Simulation summary

ScZr3Ni2 (Pmc21)
functional: DFT-r2SCAN
mean atomic volume: 19.2 A^3/atom

PdCo (130) (Cmcm, orthorhombic)
functional: RPBE
work function φ: 4.61 eV